Simulation summary

Compound  Symmetry  Method  Conduction-band effective mass along the lightest axis [m_e]  Largest eigenvalue of the electron effective-mass tensor [m_e]  Electron density-of-states effective mass [m_e]  300 K effective density of conduction-band states N_C [cm⁻³]  Hole effective mass [m_e]  Smallest eigenvalue of the hole effective mass tensor [m_e]  experiment
Bi2Te3  R3m  HSE06 with spin–orbit coupling  0.17  2.6  0.58  1.1e+19  0.58  0.48  Bi2Te3 (R-3m): hole mass = 0.2 m_e (300 K); Bi2Te3 (tetradymite, R-3m): electron mass = 0.58 m_e (density-of-states)